First-principles data

Within r²SCAN+rVV10, MoTi2S4Se2 in P-3m1 (remark: doubtful) is found to have a density of states within about 0.2 eV of the Fermi level of 0.327 states/eV per atom.

Within r²SCAN+rVV10 with HSE06 band edges, P-4m2 Si3Ge(210) [diamond structure (310)] on P42/mnm GeO2(100) is found to have a valence offset (film less substrate) of 3.64 eV and a conduction offset (film less substrate) of 0.72 eV.

Within r2SCAN, Sc₂MgIr₄Ga in P4/mmm is found to have a formation energy of -0.83 eV/atom.

Within GLLB-SC, PdSiSe₃ in C2/m (uniaxially strained by +2% along [100]) is found to have an electron effective mass of 0.38 m_e.

Within HSE06, La₂Ni₂GeSi in P6̄m2 is found to have a lowest optical phonon at the zone centre (negative if imaginary) of 70.60 cm⁻¹.

Zr₅MnSb₃ in P6̄2m was studied in r2SCAN (remark: metallic, and in good metals electrons carry most of the heat), where its bulk over shear modulus equals 1.91, its longitudinal sound speed equals 5.05 km/s, its transverse sound speed equals 2.80 km/s, its mean sound speed equals 3.12 km/s, its Debye temperature equals 336 K and its minimum lattice thermal conductivity equals 0.78 W/(m K).

Within PBEsol+DMFT at 600 K with a fixed double counting, Pd4P in Pm is found to have a magnetic ions' share of the states at the poorer edge of the gap by DMFT, taken as 0 if there is no gap or a wide band sets it of 0.00 %.

InTiVI6 in C2 was studied in HSE06, where its sizes of the largest moments within atomic spheres (V) equals 2.68 μB and its sizes of the largest moments within atomic spheres (Ti) equals 0.96 μB.

Within r2SCAN, Co₄Ir₅ in Immm is found to have a resistivity times mean free path along worst axis of 15.4 ×10⁻¹⁶ Ω m².

Within r2SCAN, SrCaPd₂Zn₂ in P3̄m1 is found to have an absorption of a small sphere in water (400 to 700 nm) of 27 μm²/μm³ and an absorption of a small sphere in water (700 to 1350 nm) of 8.5 μm²/μm³.

PrZnSn in P63/mmc was studied in r2SCAN, where its electrons per atom (filled shells, Pr 5d) equals 2.4, its band centre from the Fermi level (filled shells, Pr 5d) equals -2.18 eV, its electrons per atom (filled shells, Zn 3d) equals 9.9, its band centre from the Fermi level (filled shells, Zn 3d) equals -7.66 eV, its electrons per atom (filled shells, Sn 5s) equals 1.4 and its band centre from the Fermi level (filled shells, Sn 5s) equals -7.74 eV.

Within r²SCAN+rVV10, amorphous Hf70Ba18Ti12 oxide (remark: a learned potential made the glass) is found to have a harmonic heat capacity (500 K) of 0.342 J/(g K) and a harmonic heat capacity (600 K) of 0.353 J/(g K).

Within r²SCAN+D3(BJ)-ATM, the (11-20) surface of V4InAlC2 in P-6m2 (7.3 Å film) is found to have a theoretical band gap of 0.00 eV.

CsCdP in P6₃/mmc was studied in PET-OMAD-S (machine-learned potential) (remark: without LO-TO splitting), where its highest zone-center phonon equals 265 cm-1.

Within r²SCAN + spin-orbit coupling, CB electrons in cubic Cu₃N (remark: The undoped crystal's own electrons and holes change the coefficient by 10 μV/K or more up to 10¹⁸ per cm³ at 300 K, up to 10¹⁹ at 600 K and up to 10²⁰ at 900 K, and the second set's often at heavier doping and lower temperature too. Those values hang on the gap, and on giving electrons and holes the same relaxation time. r2SCAN usually makes a gap too narrow. HSE06 gives these bands a gap of 0.76 eV) is found to have a highest power factor over relaxation time (300 K) of 12 ×10¹⁰ W/(m K² s), a highest power factor over relaxation time (600 K) of 33 ×10¹⁰ W/(m K² s) and a highest power factor over relaxation time (900 K) of 58 ×10¹⁰ W/(m K² s).

Li₂PbMg₃O₆ in C2/m was studied in r2SCAN, where its mean Bader basin volume (Li) equals 3.1 Å³, its mean Bader basin volume (Pb) equals 13.1 Å³, its mean Bader basin volume (Mg) equals 4.5 Å³ and its mean Bader basin volume (O) equals 14.4 Å³.